First-principles data

r2SCAN+rVV10 gives trigonal Hf<sub>3</sub>S<sub>5</sub>Te in No. 157 a cell volume of 219.9 Å³, a number of formula units Z of 1 and a volume per atom of 24.43 Å³.
r²SCAN gives hexagonal CoSb<sub>2</sub>Zr<sub>6</sub> in No. 189 a cell volume of 191.2 Å³, a number of atoms in the cell of 9 and a volume per atom of 21.24 Å³.
PET-OMat-S (machine-learned potential) predicts that hexagonal MgPtSn in No. 189 has a cell volume of 175.9 Å³, a number of formula units Z of 3 and a volume per atom of 19.55 Å³.
MACE-MPA-0 (machine-learned potential) predicts that orthorhombic N<sub>4</sub>NbTiZr<sub>2</sub> in No. 47 has a cell volume (8 atoms) of 90.84 Å³ and a volume per atom of 11.35 Å³.
r²SCAN predicts that orthorhombic Mg<sub>6</sub>Pd in No. 63 has a cell volume of 579.0 Å³, a number of formula units Z of 4 and a volume per atom of 20.68 Å³.
PBEsol predicts that tetragonal O<sub>3</sub>Sc<sub>8</sub>Te in No. 107 has a cell volume (Z = 2) of 446.3 Å³ and a volume per atom of 18.60 Å³.
r²SCAN predicts that orthorhombic Mo<sub>2</sub>O<sub>5</sub>Sr in No. 47 has a cell volume (16 atoms) of 231.7 Å³ and a volume per atom of 14.48 Å³.
PBE gives tetragonal BiNaS<sub>2</sub> in No. 123 a cell volume of 93.13 Å³, a number of formula units Z of 1 and a volume per atom of 23.28 Å³.